[PBE] Rh2O3(II)-type In2O3: cell volume V (20 atoms) = 257.1 Å³
[r2SCAN+rVV10] CaLaSeS (R3m, #160): cell volume V (hexagonal axes) = 304.8 Å³, number of formula units Z = 3
[PET-OMAD-S (machine-learned potential)] Y3Zr2N4 (P-3m1): cell volume V (Z = 1) = 132.5 Å³
[r2SCAN] MoWO6 (P4/mmm): cell volume V (8 atoms) = 109.1 Å³
[PET-OMat-S+D3(BJ) (machine-learned potential)] ScHS2 (Cmc21): cell volume V (Z = 4) = 304.5 Å³
[PBEsol] TiPdGe (P-62m, #189): cell volume V = 137.2 Å³, number of atoms in the cell = 9
[r2SCAN] RaZr4S8 (P2/m, #10): cell volume V = 363.5 Å³, number of formula units Z = 1, volume per atom = 27.96 Å³
[MACE-MPA-0 (machine-learned potential)] HIrSSe (R3m, #160): cell volume V (hexagonal axes) = 230.6 Å³, number of atoms in the cell = 12
[CHGNet 0.3.0 (machine-learned potential)] RbAsF6 (R-3, #148): cell volume V (hexagonal axes) = 444.5 Å³, number of atoms in the cell = 24
[SevenNet-l3i5+D3(BJ) (machine-learned potential)] Mg3ZnCd2S3Se3 (P31m, #157): cell volume V = 293.3 Å³, number of atoms in the cell = 12
[HSE06] V6O13 (C2): cell volume V = 434.7 Å³, number of formula units Z = 2, volume per atom = 11.44 Å³
[r2SCAN+D3(BJ)] CsAu3PCl (P3m1, #156) (remark: doubtful: it relaxed to a cell whose proportions differ from the given one's by over 8%): cell volume V (6 atoms) = 170.1 Å³